Simulation summary

| crystal | space group | functional | result |
|---|---|---|---|
| HfTa4N4 | I4/m | PET-OMAD-S (machine-learned potential) | cell volume (Z = 2) 207.2 Å³ |
| IrNiGe | P63/mmc | MACE-MPA-0 (machine-learned potential) | cell volume 78.57 Å³; number of atoms in the cell 6 |
| DyCuPb | P42/mmc | GGA-PBEsol | cell volume (6 atoms) 147.6 Å³; volume per atom 24.61 Å³ |
| RbSm3Hf4Sb2Te2O24 | P-3 | r²SCAN | cell volume 526.0 Å³; number of formula units Z 1; volume per atom 14.61 Å³ |
| Mn3Fe2RuNi3Ga3 | Imm2 | r²SCAN | cell volume 289.0 Å³; number of atoms in the cell 24; volume per atom 12.04 Å³ |
| wurtzite-stannite Cu2CdGeS4 | Pmn21 | r2SCANh | cell volume (16 atoms) 316.6 Å³ |
| Hf2Ti2AuZn | Cm | PW91 | cell volume (Z = 2) 221.6 Å³ |
| Pt6CdSn | P4/mmm | r²SCAN | cell volume (8 atoms) 129.2 Å³ |
| C4H20N4O6P2Zn | P21/c | r2SCAN+rVV10 | cell volume 589.0 Å³; number of formula units Z 2 |
| Ba2ZnAs2 | Ibam | GGA-PBE | cell volume 622.0 Å³; number of atoms in the cell 20 |
| 2H-WS2 | P63/mmc | rev-vdW-DF2 | cell volume (6 atoms) 108.3 Å³ |
| Lu2InSbO6 | R3 | GGA-PBEsol | cell volume (hexagonal axes, Z = 3) 410.6 Å³; volume per atom 13.69 Å³ |